Simulation summary

PBEsol run on La2Rh3Ni (space group R-3m) finished: unit-cell volume (hexagonal axes, 18 atoms) = 315.0 Å³
r2SCAN run on VWNi4 (space group #47) finished: unit-cell volume (6 atoms) = 69.84 Å³, volume per atom = 11.64 Å³
HSE06 run on Cu2BeSiSe2S2 (space group #1) finished: unit-cell volume (8 atoms) = 146.1 Å³
PBE run on Ga2AlAs3 (space group #156) finished: unit-cell volume = 142.2 Å³, number of formula units Z = 1
HSE06+D3 run on strontianite (SrCO3) (space group Pnma) finished: unit-cell volume = 253.0 Å³, number of atoms in the cell = 20
r2SCAN run on PtCuAl3 (space group #156) finished: unit-cell volume (5 atoms) = 77.02 Å³, volume per atom = 15.40 Å³
r2SCAN run on AgScO2 (space group #166) finished: unit-cell volume (hexagonal axes) = 199.2 Å³, number of formula units Z = 3
rigid-ion Morse (force field) run on ordered Mg0.5Zn0.5O (space group #166) finished: unit-cell volume (hexagonal axes) = 111.4 Å³, number of atoms in the cell = 12